First-principles data

rhombohedral LaMoN3 (R3c) by PBEsol -> total spin moment 0.00 μB/formula unit
orthorhombic As2Se3 (Pnma) by HSE06+D3 -> total magnetic moment 0.00 μB per formula unit